Calculated properties

compound & space group & case & functional & remark & result & measured \\
\hline
Ga1 Pd3 Sn4 Sr2 & #115 & - & r2SCAN meta-GGA & - & E_above_hull 35 meV/atom; crystal binding energy relative to isolated atoms 3.85 eV atom⁻¹; density of states at the Fermi level 0.39 per eV per atom; bare electronic specific heat coefficient γ 9.2 mJ/(mol K²); ρ 7.33 g/cc; ΔH$_{f}$ (incl. SOC) -0.666 eV atom⁻¹ & - \\
silver sulfate (Ag2SO4) & #121 & - & r2SCAN meta-GGA & - & C$_{V}$ at 50 K 53.9 J/(mol K); C$_{V}$ at 100 K 80.5 J/(mol K); C$_{V}$ at 200 K 108.5 J/(mol K); C$_{V}$ at 298 K 126.7 J/(mol K); C$_{V}$ at 600 K 155.4 J/(mol K); C$_{V}$ at 1000 K 166.6 J/(mol K) & Ag2SO4 (Fddd): heat capacity 131.4 J/(mol K) (298 K) \\
Al2 Fe1 Sc6 & #189 & - & r2SCAN meta-GGA & - & E_above_hull 73 meV/atom; crystal binding energy relative to isolated atoms 4.22 eV atom⁻¹; density of states at the Fermi level 0.78 per eV per atom; bare electronic specific heat coefficient γ 16.56 mJ/(mol K²); ρ 3.30 g/cc & - \\
Ca1 La1 Ru1 Y2 & #123 & - & r2SCAN meta-GGA & - & E_above_hull 75 meV/atom; crystal binding energy relative to isolated atoms 4.27 eV atom⁻¹; density of states at the Fermi level 0.75 per eV per atom; bare electronic specific heat coefficient γ 8.85 mJ/(mol K²); ρ 4.52 g/cc & - \\
Pt2Sn3 with Zn on 1 of 8 Pt sites & - & - & r2SCAN meta-GGA & - & volume change relative to the constituent elements -3.54 %; heat of formation -0.5111 eV/atom; ΔE vs. competing phases 0.0263 eV/atom & - \\
amorphous Ge23In15Te62 & - & - & r2SCAN+rVV10 & a learned potential made the glass & S$_{vib}$ at T = 300 K 5.71 k_B per atom; vibrational zero-point energy 19.6 meV/atom & - \\
Cs1 F5 Ni1 Pd1 & #74 & - & r2SCAN+U & - & vibrational contribution to the entropy at 50 K 34.4 J/(mol K); vibrational contribution to the entropy at 100 K 85.6 J/(mol K); vibrational contribution to the entropy at 200 K 172.0 J/(mol K); vibrational contribution to the entropy at 298 K 236.0 J/(mol K); vibrational contribution to the entropy at 600 K 364.8 J/(mol K); vibrational contribution to the entropy at 1000 K 464.0 J/(mol K) & - \\
Mo7Cr & R-3m & - & r2SCAN meta-GGA & - & E_above_hull 63 meV/atom; crystal binding energy relative to isolated atoms 5.30 eV atom⁻¹; density of states at the Fermi level 0.41 per eV per atom; bare electronic specific heat coefficient γ 7.76 mJ/(mol K²); ρ 9.82 g/cc & - \\
As1 Ge2 Ti3 Zr3 & #189 & -1% biaxial strain in the (0001) plane & PBEsol+DMFT & - & electronic specific heat coefficient 7.641 mJ/(mol K²) & - \\
K1 S8 V5 & #8 & - & r2SCAN meta-GGA & - & C$_{V}$ at 50 K 55 J/(mol K); C$_{V}$ at 100 K 158 J/(mol K); C$_{V}$ at 200 K 273 J/(mol K); C$_{V}$ at 298 K 311 J/(mol K); C$_{V}$ at 600 K 339 J/(mol K); C$_{V}$ at 1000 K 346 J/(mol K) & - \\
Fe3 Ge1 Ta2 & #194 & - & PBEsol+DMFT at 600 K with a fixed double counting & - & spectral weight on magnetic ions normalised to the total at the poorer edge of the DMFT energy gap, assigned 0 if there is no gap or a broad band sets it 0.00 %; electronic heat capacity coefficient by DMFT 73.2 mJ/(mol K²) & - \\
Mn3 Ni1 Sc2 & #12 & - & r2SCAN meta-GGA & - & E_above_hull 20 meV/atom; crystal binding energy relative to isolated atoms 3.96 eV atom⁻¹; density of states at the Fermi level 0.89 per eV per atom; bare electronic specific heat coefficient γ 12.60 mJ/(mol K²); ρ 5.43 g/cc & - \\